Calculated properties

* BeZnSi₂As₄ (I-4), Hg-on-Zn substitution, 1 out of 4: PET-MAD-S 1.6 (machine-learned potential) substitution energy 1.18 eV
* MgCu₄Bi (F-43m), Pt-on-Cu substitution, 1 out of 16: DFT (r2SCAN) substitution energy -0.99 eV
* Sr₅Pt₂Sn (Fmmm), Ni-on-Pt substitution, 1 out of 8: DFT (PBEsol) substitution energy 1.87 eV
* PbSn₄Te₅ (C2/m), Ag-on-Sn substitution (site 2 of 2), 1 out of 12: DFT (PBEsol) (remark: doubtful) substitution energy 0.68 eV
* Cu3Au-type VPt₃, Ta-on-Pt substitution, 1 out of 24: MACE-MPA-0 (machine-learned potential) substitution energy -0.56 eV
* CoGa2 (P21/m), Al substituting for Ga (11-fold site), 1 in 24: hybrid DFT (HSE06) substitution energy -0.38 eV
* Ge7C (Pm), Ga substituting for Ge (site 3 of 7), 1 in 28: hybrid DFT (HSE06) substitution energy 0.01 eV
* SrNi₂Ge (P6₃/mmc), Cu-on-Ni substitution, 1 out of 16: TM (remark: doubtful: it includes the strain energy of another functional's geometry) substitution energy 0.21 eV
* Mg₃PtPd₂Zn₃ (P-62m), Sn-on-Zn substitution, 1 out of 9: DFT (r2SCAN) substitution energy 0.08 eV
* Ba₃Sc₂BiO₉ (P-3m1), Sr-on-Ba substitution (site 2 of 2), 1 out of 6: DFT (PBEsol) substitution energy 0.23 eV
* BaH2O7Cl2 (C2/c), Te substituting for Cl, 1 in 4: hybrid DFT (HSE06) substitution energy -1.69 eV
* ordered Sr₀.₅Ca₀.₅Ni₂Sn (P-6m2), Sb-on-Sn substitution, 1 out of 8: SevenNet-l3i5 (machine-learned potential) substitution energy -0.30 eV
* ordered Rb₂K₀.₅Na₀.₅Sb (P-6m2), Sn-on-Sb substitution (next to 3 K and 8 Rb), 1 out of 8: DFT (PBEsol) substitution energy 1.53 eV
* Ga4Al2AsSb5 (P3m1), Te substituting for Sb (site 3 of 5), 1 in 20: PET-OMat-S+D3(BJ) (machine-learned potential) substitution energy -0.14 eV
* Sc₂RuNi (Fm-3m), Mg-on-Sc substitution, 1 out of 16: hybrid DFT (HSE06) (remark: doubtful: it includes the strain energy of another functional's geometry) substitution energy 1.00 eV
* Ag₂SnTe₃ (Cc), Se-on-Te substitution (site 3 of 3), 1 out of 18: rev-vdW-DF2 (remark: doubtful: it includes the strain energy of another functional's geometry) substitution energy -0.19 eV
* AuCu₄In (F-43m), Ag-on-In substitution, 1 out of 4: WC (remark: doubtful: it includes the strain energy of another functional's geometry) substitution energy 0.43 eV
* PtIn₂ (Fm-3m), Al-on-Pt substitution, 1 out of 8: optB88-vdW (remark: doubtful: it includes the strain energy of another functional's geometry) substitution energy 1.65 eV
* Mg2MoPd9 (P4/mmm), Zn substituting for Mg, 1 in 8: hybrid DFT (HSE06) substitution energy 0.62 eV
* Zr₂Ta₂MoC₅ (Imm2), B-on-C substitution (site 2 of 5), 1 out of 15: DFT (PBEsol) (remark: doubtful: it relaxed to a cell whose proportions differ from the given one's by over 8%) substitution energy 0.05 eV
* LaBiAl2O6 (R3), Ti substituting for Bi, 1 in 4: hybrid DFT (HSE06) (remark: doubtful: it includes the strain energy of another functional's geometry) substitution energy -3.52 eV
* LiGaSi₂O₆ clinopyroxene (C2/c), Bi-on-Si substitution, 1 out of 8: hybrid DFT (HSE06) substitution energy 8.13 eV
* InGa₄BP₆ (P3m1), Ge-on-P substitution (site 5 of 6), 1 out of 24: DFT (r2SCAN) substitution energy 1.86 eV
* L10 CoPt, Bi-on-Co substitution, 1 out of 16: DFT (r2SCAN) (remark: doubtful: it includes the strain energy of another functional's geometry) substitution energy 1.33 eV